Ag₆BaCl₁₂ (space group R-3) by r2SCAN+rVV10 => volume per atom 23.7 Å³/atom
CaReB4 (space group Pbam) by DFT (r2SCAN) => volume per atom 10.3 Å³/atom
Re₆Fe₇ (space group R-3m) by hybrid DFT (HSE06) (remark: doubtful) => volume per atom 13.2 Å³/atom
Nb3PdCu (space group I4mm) by DFT (r2SCAN) => volume per atom 16.2 Å³/atom